DFT results

With M06-SX, we obtain for trigonal Sn2PbSr3O9 in P-3m1, trigonal (constrained to the Ba3PbSn2O9 lattice) a calculated band-gap energy of 2.1 eV.

With r²SCAN+rVV10 with HSE06 band edges, we obtain for 1L GeS on a NiSi2(111) electrode (remark: the sheet didn't stay whole; this method failed a lab check: a barrier's change between two contacts, against spectra) an Ec − EF at the interface of 1.281 eV and an EF − Ev at the interface of 1.118 eV.

With PBEsol, we obtain for the (100) surface plane of tetragonal ZnCu2Sc2 in P4/mbm, tetragonal (slab thickness = 10.5 Å) a specific surface energy of 1.6 J m⁻².

Calculations on paired Ag-on-Sc and Sc-on-Ag antisites in tetragonal Ag4Sc in I4/m, tetragonal (charge: 0) with r2SCAN yield a formation energy of a close antisite pair of 1.34 eV.

Calculations on cubic CuNiSc2 in Fm-3m, cubic (spin-orbit: if heavy) with phonons alone in r²SCAN, at 300 K yield an intrinsic (phonon-limited) resistivity ρe-ph at room temperature (r²SCAN plus SOC correction, if any) of 16.40 uOhm cm and an electron λ_mfp (300 K, r2SCAN, any SOC correction applied) of 5.2 nm.

With r²SCAN+rVV10, we obtain for monoclinic AuRhBa6 in C2/m, monoclinic a Ba 5p PDOS per atom integrated over occupied states of 6.0, a barium 5p band centre (filled states only, Fermi level at zero) of -14.34 eV, a Rh 4d PDOS per atom integrated over occupied states of 9.1, a rhodium 4d band centre (filled states only, Fermi level at zero) of -1.98 eV, an Au 5d PDOS per atom integrated over occupied states of 9.8 and a gold 5d band centre (filled states only, Fermi level at zero) of -4.87 eV.

With LDA, we obtain for the (010) surface plane of orthorhombic Zn2HgTe3 in Imm2, orthorhombic (slab thickness = 13.2 Å) a surface EA of 3.9 eV.

With r2SCAN, we obtain for tetragonal RuCa2N2 in I4/mmm, tetragonal a calculated band-gap energy of 0.0 eV.

With r2SCAN, we obtain for cubic Hf3ScN4 in Pm-3m, cubic a shear modulus of 184 GPa, an E-modulus of 449 GPa, a Poisson coefficient of 0.22, a density ρ of 11.5 g cm⁻³, a K of 268 GPa and a universal anisotropy factor AU of 0.15.

With r2SCAN, we obtain for tetragonal Ag4Y3Ca in P4/mmm, tetragonal a ρ × λ (worst axis) of 12.8 ×10⁻¹⁶ Ω m².

With r2SCAN, we obtain for hexagonal CsCaCO3F in P-62m, hexagonal a distance to the convex hull of 0.0 meV per atom, a cohesive energy (E_coh) of 5.44 eV per atom and a density ρ of 3.70 g cm⁻³.

Calculations on trigonal InAg2ScO4 in P-3m1, trigonal with r2SCAN yield an a-axis lattice constant of 3.243 Å, a cell parameter along the c axis of 12.53 Å, a density ρ of 6.399 g cm⁻³ and an average nearest-neighbor distance ⟨dNN⟩ of 2.095 Å.

Calculations on tetragonal Mo3Ta2 in I4/mmm, tetragonal with r2SCAN yield an atomic volume of 16 Å³ per atom.

Calculations on hexagonal Al3RhGd3Ge2 in P-62m, hexagonal with r2SCAN yield a density of electronic states at εF of 0.29 per eV per atom.

With PBEsol, we obtain for trigonal Nb3TaTi2 in P3m1, trigonal a B0 of 162 GPa.

With HSE06, we obtain for tetragonal Ta2BaTl2O7 in I4/mmm, tetragonal a calculated minimum direct band gap of 3.60 eV, a calculated energy gap including spin-orbit interaction of 2.98 eV and a calculated minimum direct band gap with spin-orbit coupling of 3.57 eV.

Calculations on hexagonal BiPtBa in P-6m2, hexagonal with r²SCAN+rVV10 yield a Js of 0.011 T and a spin polarization of the density of states at the Fermi level of -20 %.

With r2SCAN, we obtain for cubic Cr4InMnSe8 in F-43m, cubic (absolute temperature 600 K) a median mean free path of heat carriers of 37 nm, a median heat-carrier speed of 2.2 km s⁻¹ and a median τ of heat-carrying phonons of 15 ps.

Calculations on tetragonal Sn3AgRh4La2 in P-4m2, tetragonal with r2SCAN yield a bandwidth of hyperbolic dispersion of 0.00 eV and a mean imaginary dielectric constant ε₂ due to interband transitions at wavelengths of 800 to 2500 nm of 35.

With r²SCAN+rVV10, we obtain for monoclinic Hg3CeSe2F6 in C2/m, monoclinic an electric field gradient Vzz at Ce of 14.4 ×10²¹ V/m², an electric field gradient asymmetry η at the cerium nucleus of 0.86, an electric field gradient Vzz at Se of -19.2 ×10²¹ V/m² and an electric field gradient asymmetry η at the selenium nucleus of 0.22.

With HSE06, we obtain for the (001) surface plane of ullmannite-type IrSbSe in P2_13, cubic (slab thickness = 9.3 Å) an average nearest-neighbor distance ⟨dNN⟩ of 2.484 Å, a geometric slab thickness excluding atomic radii of 7.742 Å and a smallest interatomic separation of 2.368 Å.

With r2SCAN, we obtain for GaB4Sb3P2 in R3m a DOS within ~0.2 eV of EF of 0.195 states/eV per atom.

With r²SCAN+rVV10, we obtain for C14H16N2S2 in P21/c a calculated minimum direct band gap of 3.58 eV.

With HSE06, we obtain for monoclinic Mn2CoSr3O9 in C2/m, monoclinic a calculated single-spin-channel band gap of 2.14 eV.